{"formula": "Co5SbO8", "sg": "C2/c", "xc": "r²SCAN+U", "mean net atomic charge of Co from Bader analysis [e]": 1.45, "mean net atomic charge of Sb from Bader analysis [e]": 3.01, "mean net atomic charge of O from Bader analysis [e]": -1.28}
{"formula": "HfK2H6", "sg": "P-62m", "xc": "BLYP", "calculated smallest valence-to-conduction band gap at the same k-point [eV]": 4.210}